Simulation summary

r2SCAN meta-GGA run on MgCu4In in F-43m finished: magnetic moment per formula unit = 0.00 μB
r²SCAN+rVV10 run on NbReO6 in P21/m finished: total spin moment = 0.00 μB per formula unit
r²SCAN-L run on MnInAl2 in I4/mmm (remark: other calculations of this phase find no net moment) finished: magnetic moment = 2.02 μB/formula unit
r2SCAN meta-GGA run on AuCu3-type PuPt3 finished: net moment = 4.35 μB/formula unit